DFT results

When V on a-ZrO2 is calculated with r2SCAN with HSE06 band edges (remark: a learned potential made the glass; doubtful), the barrier height ΦBp is 4.031 eV.